First-principles data

DFT (r2SCAN) predicts that the L12 ZnCu3 (100) surface has a surface energy per unit area of 1.6 J/m2.
DFT (r2SCAN) predicts that the (100) surface of Ni2InO4 (Fd-3m) has a surface energy per unit area of 1.3 J/m2.
DFT (r2SCAN) gives the triclinic MoTa7PdLa7O32 (100) surface (P1, No. 1) a surface energy per unit area of 0.9 J/m2.
DFT (r2SCAN) gives the (210) surface of Cs24Sn7As2Te23 (P1) (remark: may be polar) a surface energy per unit area of 0.2 J/m2.
DFT (r2SCAN) gives the rutile-type TaO2 (001) surface (TaO2-terminated, with TaO2 beneath) a surface energy per unit area of 1.5 J/m2.
DFT (r2SCAN) gives the (20-1) surface of Rb2MoO4 (C2/m) a surface energy per unit area of 0.2 J/m2.
r²SCAN+rVV10 gives the hexagonal AlNb3C2 (10-11) surface (P63/mmc, No. 194) a surface energy per unit area of 2.7 J/m2.
r²SCAN+rVV10 predicts that the triclinic C16H14FeN6S4 (011) surface (P-1, No. 2) (S-terminated, with C, H, HS, H, N, C, C2H, H, N and C4H beneath) has a surface energy per unit area of 0.2 J/m2.
DFT (r2SCAN) predicts that the (111) surface of antiperovskite Ti3InC (Pm-3m) has a surface energy per unit area of 2.4 J/m2.
hybrid DFT (HSE06) predicts that the (101) surface of NiAu4Cu5 (P4/mmm) (11.0 Å film) (remark: doubtful: it includes the strain energy of another functional's geometry) has a surface energy per unit area of 1.3 J/m2.
DFT (r2SCAN) predicts that the (30-32) surface of LuPdIn (P-62m) has a surface energy per unit area of 1.2 J/m2.
DFT (r2SCAN) gives the hexagonal ZnPdY (20-21) surface (P-62m, No. 189) a surface energy per unit area of 1.2 J/m2.